DFT results

Ba4 Cu2 O7 (C2/m), temperature: 900, bands: hse06, carriers: electrons, doping: 19 by AMSET without the carriers' screening of phonons (r2SCAN's bands fitted to HSE06's, with spin-orbit coupling) → S (AMSET, ne = 10¹⁹ cm⁻³, T = 900 K) -518 uV/K, (S²σ)_max (n-type, T = 900 K, AMSET) 0.7 μW/(cm K²), AMSET-calculated best-axis power factor (PF) at 900 K, maximized over electron concentration 1.9 μW/(cm K²), thermoelectric power factor (PF) anisotropy ratio, best/worst axis, with electron doping optimised for the best axis (AMSET, T = 900 K) 28.3, zT_max (n-type, 900 K, assumed κ_lat) 0.07